Computed values

formula; space group; method; result
AuAg3Ba; I4mm, tetragonal; r²SCAN; "energy above hull (E_hull) 56 meV/atom; E_coh 3.11 eV/atom; density of states at the Fermi level 0.29 per eV per atom; bare electronic specific heat coefficient γ 3.45 mJ/(mol K²); mass density 8.90 g/cm3; formation energy with SOC -0.291 eV/atom"
Ga2Rh4Sc3; P-3m1, trigonal; r²SCAN; "energy above hull (E_hull) 86 meV/atom; E_coh 5.32 eV/atom; density of states at the Fermi level 0.45 per eV per atom; bare electronic specific heat coefficient γ 9.54 mJ/(mol K²); mass density 8.11 g/cm3"